Simulation summary

compound & space group & method & result \\
\hline
GeSiO4 & Cmmm & LDA & conventional cell volume (12 atoms) 101.8 Å³ \\
TaV3WRu & Imm2 & r2SCAN & conventional cell volume 347.1 Å³; number of formula units Z 4 \\
manganese platinum boride (MnPt₂B) & R3m, No. 160 & r2SCAN & unit cell volume (hexagonal axes, Z = 3) 161.3 Å³ \\
lanthanum nickel cadmium silicide (LaNiCdSi) & Cmmm, No. 65 & PBE & conventional cell volume 332.2 Å³; number of atoms in the cell 16 \\
barium iron sulfide (BaFe₂S₃) & Cmcm, No. 63 & PET-MAD-S 1.6 (machine-learned potential) & unit cell volume (24 atoms) 476.4 Å³ \\
zirconium gold germanide (Zr₄AuGe) & I422, No. 97 & OFR2 & conventional cell volume (12 atoms) 243.1 Å³; volume per atom 20.26 Å³ \\
GeN₄O₂PbSi₂ & P1, No. 1 & PBE & volume of the unit cell (Z = 1) 143.8 Å³ \\
barium cadmium zinc fluoride (BaCdZn₂F₈) & P1̄, No. 2 & r2SCAN & unit cell volume (12 atoms) 176.5 Å³ \\
TiWN2 & P-6m2 & PBE & unit cell volume (Z = 1) 40.06 Å³ \\
Ni₂Ge (dinickel germanide) & P6₃/mmc, No. 194 & PET-OMAD-S (machine-learned potential) & volume of the conventional unit cell (6 atoms) 68.47 Å³ \\
Ni-Cu compound Ni₃Cu & I4/mmm, No. 139 & PET-OMat-S (machine-learned potential) & unit cell volume (8 atoms) 87.73 Å³ \\
Pr2H4Te & R-3m & r2SCAN & unit cell volume (hexagonal axes) 336.6 Å³; number of formula units Z 3 \\
As₄BGa₃ & P4̄m2, No. 115 & HSE06 & unit cell volume 163.0 Å³; number of atoms in the cell 8; volume per atom 20.38 Å³ \\
Ge₂SiTi₃W₃ & P6̄2m, No. 189 & HSE06 & volume of the conventional unit cell 137.7 Å³; number of atoms in the cell 9; volume per atom 15.30 Å³ \\
wurtzite aluminum arsenide & P6₃mc, No. 186 & PET-OMat-S (machine-learned potential) & unit cell volume 94.22 Å³; number of formula units Z 2 \\
sodium strontium arsenide (NaSrAs) & P4/nmm, No. 129 & PBE & unit cell volume (Z = 2) 167.4 Å³ \\